Computed values

Crystal & Symmetry & Theory & Result \\
\hline
TiNbTe4 & P2/c & r2SCAN+D4 & volume of the unit cell 334.0 Å³; number of formula units Z 2; volume per atom 27.83 Å³ \\
CuGa2Ge4O12 & C2 & r2SCAN+U+rVV10 & volume of the unit cell 459.4 Å³; number of formula units Z 2 \\
Fe5Ir & Cmmm & r2SCAN meta-GGA & volume of the unit cell (Z = 2) 148.2 Å³; volume per atom 12.35 Å³ \\
Mg2MnH7 & P42nm & r2SCAN meta-GGA & volume of the unit cell 145.6 Å³; number of formula units Z 2 \\